Computed values

Formula; Space group; Method; net magnetic moment μ [μB per atom]
monoclinic Mn₃Ca₅Cl₁₆; Cm; r2SCAN+U+rVV10; 0.21
tetragonal CuGdAs₂; P4/nmm; r2SCAN; 0.00